Computed values

## rhombohedral Sr2InGa3O8 (R-3m)
DFT-HSE06 results
cell volume V (hexagonal axes, 42 atoms): 549.8 Å³
volume per atom: 13.09 Å³

## cubic Au2SnSb (Fd-3m)
PET-OMAD-S (machine-learned potential) results
cell volume V: 1444 Å³
number of atoms in the cell: 64

## tetragonal CaCuSb2 (P4/nmm)
DFT-r2SCAN results
cell volume V (Z = 2): 192.6 Å³

## rhombohedral AuBi2Sb (R-3m)
DFT-PBEsol results
cell volume V (hexagonal axes, 12 atoms): 332.7 Å³